DFT results

DFT-r2SCAN run on Ca5(PO4)3Cl (space group P63/m, no. 176) (remark: has imaginary modes) finished: most imaginary phonon frequency = -17 cm-1, highest phonon frequency = 1149 cm-1